Simulation summary

- HgBeTe2 (I-42d), electrons: r2SCAN + spin-orbit coupling Seebeck coefficient (1e+18 cm⁻³ doping, 900 K) -664 μV K⁻¹, Seebeck coefficient (1e+19 cm⁻³ doping, 900 K) -470 μV K⁻¹, Seebeck coefficient (1e+20 cm⁻³ doping, 900 K) -276 μV K⁻¹, Seebeck coefficient (1e+21 cm⁻³ doping, 900 K) -110 μV K⁻¹
- IO3Tl (No. 160): r2SCAN ⟨V_Bader⟩(Tl) 29.2 Å^3, ⟨V_Bader⟩(I) 15.5 Å^3, ⟨V_Bader⟩(O) 16.0 Å^3
- F6IrY (No. 148): r2SCAN conduction-band density-of-states effective mass 8.4 mₑ, effective conduction band density of states (300 K) 6.1e+20 cm⁻³, E_CB2 − E_CB1 0.00 eV, effective mass of a hole (m*h) 14 mₑ, density of states effective mass of holes 23 mₑ, effective density of states at the valence band edge at 300 K 2.8e+21 cm⁻³
- Br8H2KOs (No. 2): r2SCAN+rVV10 effective mass of holes at 5° to the a-axis 1.1 mₑ, mh* (7° from b) 2.9 mₑ
- hexagonal CdSe(10-10) with a hexagonal ScB2(0001) overlayer: r2SCAN+rVV10 closest atomic contact across the interface 2.70 Å, interface dipole -0.33 eV
- WMoTe4 (Cmm2): r2SCAN + spin-orbit coupling (remark: The undoped crystal's own electrons and holes change the coefficient by 10 μV/K or more up to 10¹⁹ per cm³ at 900 K, and the second set's often at heavier doping and lower temperature too. Those values hang on the gap, and on giving electrons and holes the same relaxation time. r2SCAN usually makes a gap too narrow. HSE06 gives these bands a gap of 1.07 eV) Seebeck coefficient S of the undoped material at 600 K -106 μV K⁻¹, Seebeck coefficient S of the undoped material at 900 K -104 μV K⁻¹
- Pt9Sc2Ta (No. 123): r2SCAN real permittivity ε′ at 633 nm 21, imaginary relative permittivity (2nk) at 633 nm 29
- BaZnO2 (P3121), at 300 K: r2SCAN median phonon MFP for thermal transport 42 nm, median group velocity vg of the heat carriers 2.3 km/s, median τph (heat carriers) 17 ps